Computed values

[r²SCAN with HSE06 band edges] AlPSeZn in R3m, no. 160, substitutional N on the Se site (N_Se), in the growth that favours it most: formation energy with Fermi level at valence band top (charge 0) = 3.42 eV, formation energy with Fermi level at valence band top (charge -1) = 3.52 eV
[r²SCAN shifted to the HSE06 gap + SOC] BiF7Si in P2_1, no. 4: refractive index at long wavelengths = 1.57, electronic permittivity = 2.48, refractive index at 589 nm = 1.59, birefringence at long wavelengths = 0.020, birefringence at 589 nm = 0.021, Abbe number = 47
[HSE06 + SOC] cesium lithium scandium iodide Cs2LiScI6 in P-3m1, no. 164, hole transport: highest power factor over relaxation time (300 K) = 11 ×10¹⁰ W/(m K² s), highest power factor over relaxation time (600 K) = 25 ×10¹⁰ W/(m K² s), highest power factor over relaxation time (900 K) = 33 ×10¹⁰ W/(m K² s)
[DFT-r2SCAN] Rb2TiF6 in P63mc: powder d = 0.05 pm/V, largest d with pump and harmonic polarised alike = 0.06 pm/V, Miller ratio = 0.031 pm/V